When SrTiGe2O7 [C2, no. 5] is calculated with r²SCAN, the switching energy barrier ΔE (upper limit) is 352 meV/atom, the upper bound on the ideal switching field is 102 MV/cm and the energy of the nonpolar reference structure relative to the polar phase is 352 meV/atom.